| Compound | Symmetry | Functional | Result |
|---|---|---|---|
| CsCl-type MnV | - | DFT (r2SCAN) | mean Bader atomic volume of vanadium 11.5 Å^3; mean Bader atomic volume of manganese 14.8 Å^3 |
| Pd4BaSi12 | Im-3, No. 204 | DFT (r2SCAN) | mean Bader atomic volume of barium 22.8 Å^3; mean Bader atomic volume of palladium 20.1 Å^3; mean Bader atomic volume of silicon 16.5 Å^3 |